Calculated properties

Task: estimate the r2SCAN+rVV10 result for NiPtGeO6 (Cm).
Answer: average distance from Ni to its 6 nearest neighbors 1.886 angstrom and average distance from Pt to its 6 nearest neighbors 2.004 angstrom